DFT results

With r2SCAN+rVV10, from the Fermi surface, we obtain for Ba$_{2}$Ga$_{2}$Se (space group R$\bar{3}$m, No. 166) an average plasma frequency of 2.08 eV.
With r2SCAN, from the Fermi surface, we obtain for C15 Os$_{2}$Th an average plasma frequency of 2.69 eV.
With r2SCAN, from the Fermi surface, we obtain for LiNiRuGe (space group Pnma) an average plasma frequency of 4.47 eV.
Calculations on Re$_{2}$Ta (space group P$\bar{3}$m1, No. 164) with r2SCAN, from the Fermi surface yield an average plasma frequency of 8.03 eV.
Calculations on La3ScSb3Te2 (space group P63/mcm) with r2SCAN+rVV10, from the Fermi surface yield an average plasma frequency of 2.70 eV.
With PBE, from the Fermi surface, we obtain for GaPd$_{2}$V$_{2}$ (space group I4/mmm, No. 139) an average plasma frequency of 4.00 eV.
Calculations on BiSe$_{3}$Ta$_{2}$Te (space group R3m, No. 160) with r2SCAN+rVV10, from the Fermi surface yield an average plasma frequency of 3.02 eV.
Calculations on AlGeY (space group Cmcm, No. 63) with r2SCAN, from the Fermi surface yield an average plasma frequency of 4.17 eV.
Calculations on AgLaSn$_{2}$ (space group P4/mmm, No. 123) with r2SCAN, from the Fermi surface yield an average plasma frequency of 5.03 eV.
With r2SCAN, from the Fermi surface, we obtain for CaMg2NiIn2 (space group Cmcm) an average plasma frequency of 4.63 eV.
With r2SCAN+rVV10, from the Fermi surface, we obtain for Bi$_{4}$Cs$_{3}$In$_{4}$ (space group I4/mmm, No. 139) an average plasma frequency of 3.55 eV.
Calculations on LiZr5Te4 (space group I-4) with r2SCAN+rVV10, from the Fermi surface yield an average plasma frequency of 2.28 eV.